* tetragonal Cu2Mn3Te4 [I-42m]: r²SCAN+rVV10 unit cell volume 461.5 Å³, number of atoms in the cell 18
* tetragonal BeMgS4Zn2 [P-42m]: BEEF-vdW unit-cell volume 155.7 Å³, number of formula units Z 1
* Sn5C4Si3 [P3m1]: PET-MAD-S 1.6 (machine-learned potential) unit cell volume (12 atoms) 210.3 Å³, volume per atom 17.53 Å³
* tetragonal BaNi2As2 [I4/mmm]: CHGNet 0.3.0 (machine-learned potential) cell volume V (10 atoms) 203.1 Å³, volume per atom 20.31 Å³
* tetragonal O6Pb2SnZr [P4/mmm]: SevenNet-l3i5 (machine-learned potential) cell volume V (Z = 1) 144.6 Å³
* PbMg4Zn14Sn3Te2O32 [C2]: r2SCAN cell volume 1279 Å³, number of atoms in the cell 112
* InGaTeSe [Ima2]: PBEsol volume of the unit cell 426.3 Å³, number of formula units Z 4
* SO3 [R-3c]: LDA cell volume (hexagonal axes) 183.7 Å³, number of formula units Z 6
* tetragonal Ni6S2Si [I-4m2]: r2SCAN unit cell volume 217.4 Å³, number of atoms in the cell 18, volume per atom 12.08 Å³
* cubic lanthanum phosphide [Pm-3m]: HSE06 cell volume 48.00 Å³, number of atoms in the cell 2
* hexagonal AlPdTi [P6_3/mmc]: r2SCAN unit-cell volume (6 atoms) 91.26 Å³
* SrGa3Si [I4mm]: PBEsol+D3(BJ) unit cell volume 194.6 Å³, number of formula units Z 2